DFT results

r2SCAN+rVV10 predicts that La4SiPTe2 in P2/m, #10 has a real part of the dielectric function at 633 nm of 6.4 and an imaginary part of the dielectric function at 633 nm of 5.1.
r2SCAN predicts that Ti3IrGa2 in C2/c, #15 has a real part of the dielectric function at 633 nm of 5.0 and an imaginary part of the dielectric function at 633 nm of 26.
r2SCAN gives SrCuAs2 in Cmcm, #63 a real part of the dielectric function at 633 nm of 1.1 and an imaginary part of the dielectric function at 633 nm of 6.8.
r2SCAN predicts that MgZr4In in Cmmm, #65 has a real part of the dielectric function at 633 nm of -0.30 and an imaginary part of the dielectric function at 633 nm of 22.
r2SCAN gives Ti2Ni in Fd-3m, #227 a real part of the dielectric function at 633 nm of 9.0 and an imaginary part of the dielectric function at 633 nm of 24.
r2SCAN gives CaIr3Sn7 in R-3c, #167 a real part of the dielectric function at 633 nm of 9.0 and an imaginary part of the dielectric function at 633 nm of 24.
r2SCAN predicts that ordered Hf0.25Zr0.75Ru in R-3m, #166 has a real part of the dielectric function at 633 nm of 5.1 and an imaginary part of the dielectric function at 633 nm of 24.
r2SCAN predicts that La3YAl4 in P4/mmm, #123 has a real part of the dielectric function at 633 nm of -6.8 and an imaginary part of the dielectric function at 633 nm of 26.
r2SCAN gives TaNb3C4 in Cmmm a real part of the dielectric function at 633 nm of -4.2 and an imaginary part of the dielectric function at 633 nm of 9.8.
r2SCAN gives Sc2RhGa8 in P4/mmm, #123 a real part of the dielectric function at 633 nm of -2.5 and an imaginary part of the dielectric function at 633 nm of 33.
r2SCAN gives Ba2Zn6Ge3 in P-62m, #189 a real part of the dielectric function at 633 nm of 19 and an imaginary part of the dielectric function at 633 nm of 24.
r2SCAN gives Th8In in I4/mmm, #139 a real part of the dielectric function at 633 nm of -26 and an imaginary part of the dielectric function at 633 nm of 31.
r2SCAN gives LaNiCuGe2 in P4/nmm, #129 a real part of the dielectric function at 633 nm of -1.1 and an imaginary part of the dielectric function at 633 nm of 12.
r2SCAN predicts that Sc2PtCu2AuAl2 in P-4m2, #115 has a real part of the dielectric function at 633 nm of -7.9 and an imaginary part of the dielectric function at 633 nm of 12.
r2SCAN predicts that Hf3Pd2AuAl3 in P-62m, #189 has a real part of the dielectric function at 633 nm of 0.64 and an imaginary part of the dielectric function at 633 nm of 23.
r2SCAN gives Zr2Pd3Pt3 in Pmmm, #47 a real part of the dielectric function at 633 nm of 31 and an imaginary part of the dielectric function at 633 nm of 44.
r2SCAN gives L21 Co2TaGa a real part of the dielectric function at 633 nm of 24 and an imaginary part of the dielectric function at 633 nm of 11.
r2SCAN gives ordered Nb3In0.5Ga0.5 in R-3, #148 a real part of the dielectric function at 633 nm of -2.4 and an imaginary part of the dielectric function at 633 nm of 28.
r2SCAN predicts that MgIn2Ga9 in P4/mmm, #123 has a real part of the dielectric function at 633 nm of -45 and an imaginary part of the dielectric function at 633 nm of 25.
r2SCAN gives Sc4Ag3Zn in P4/mmm, #123 a real part of the dielectric function at 633 nm of -2.3 and an imaginary part of the dielectric function at 633 nm of 8.2.
r2SCAN predicts that Ni4Ga3Si in R3, #146 has a real part of the dielectric function at 633 nm of 4.0 and an imaginary part of the dielectric function at 633 nm of 27.
r2SCAN gives YIr3Si7 in R-3c, #167 a real part of the dielectric function at 633 nm of 18 and an imaginary part of the dielectric function at 633 nm of 17.
r2SCAN gives MgPd5Au6 in Immm, #71 a real part of the dielectric function at 633 nm of -6.9 and an imaginary part of the dielectric function at 633 nm of 17.
r2SCAN gives Hf3TaGa2 in Fmm2, #42 a real part of the dielectric function at 633 nm of 3.2 and an imaginary part of the dielectric function at 633 nm of 16.